First-principles data

Q: What does DFT (LDA) give for Heusler ScPd2Sn?
A: The unit cell volume (Z = 4) is 265.8 Å³.

Q: What does DFT-r2SCAN give for orthorhombic ErWB4 (space group Pbam, No. 55)?
A: The unit cell volume (24 atoms) is 250.1 Å³.

Q: What does r2SCAN+rVV10 give for trigonal GaAl3N3Sb (space group P3m1, No. 156)?
A: The volume of the unit cell (8 atoms) is 115.6 Å³ and the volume per atom is 14.45 Å³.

Q: What does DFT-r2SCAN give for trigonal GaSi5 (space group P-3m1, No. 164)?
A: The unit cell volume is 248.5 Å³ and the number of formula units Z is 2.